Computed values

At the r2SCAN meta-GGA level, ZrRu$_2$Sb in P4/mmm shows a 300 K lattice-scattering resistivity in the basal plane of 103.6 μΩ cm, a c-axis electron-phonon resistivity at room temperature of 31.27 μΩ cm, an electron-phonon coupling constant λ of 0.559 and an electron MFP at room temperature of 3.860 nm.